DFT results

Formula  Space group  System  Theory  Result  experiment
Ga<sub>4</sub>SnAs<sub>2</sub>Te(103) surface  I-42m  -  r²SCAN+rVV10  surface energy 0.7 J/m2  -
MgNi<sub>4</sub>S<sub>5</sub>  P6<sub>3</sub>/mmc  -  r²SCAN+rVV10  density 4.77 g/cm³; energy above competing phases 39 meV/atom; cohesive energy 4.39 eV/atom  -
Ir<sub>8</sub>Pd  I4/mmm  -  DFT-r2SCAN  nearest neighbours (Ir–Ir) 2.66 Å; nearest neighbours (Ir–Pd) 2.74 Å  -
Sc<sub>4</sub>Zn<sub>2</sub>In<sub>5</sub>  P2/m  -  DFT-r2SCAN  shear modulus 36.0 GPa; Young's modulus 92.5 GPa; Poisson ratio 0.28; density 6.26 g/cm³; hydrostatic bulk modulus 70.0 GPa; universal anisotropy index 2.2  -
Mn<sub>2</sub>Fe<sub>3</sub>Ti(PO<sub>4</sub>)<sub>6</sub>  P1  -  r²SCAN+U  field gradient Vzz (Ti) 1.95 ×10²¹ V/m²; field gradient's asymmetry (Ti) 0.65; quadrupole coupling size (Ti) 11.7 MHz; highest NQR line (Ti) 2.39 MHz  -
MgMnCo<sub>2</sub>  P4/mmm  -0.75% biaxial strain in the (001) plane  TM  theoretical band gap 0.0 eV  -
Pm-3m SrTiO3(100) on Fm-3m MgO(100)  -  -  r²SCAN+rVV10 with HSE06 band edges  valence offset (film less substrate) -0.425 eV; conduction offset (film less substrate) -3.78 eV  the interface of MgO with SrTiO3: valence band offset = 0 eV (in size)
B1 praseodymium monoarsenide  -  -  DFT-r2SCAN  formation energy -1.8 eV/atom  formation enthalpy = -73.4 kcal/mol (NaCl structure)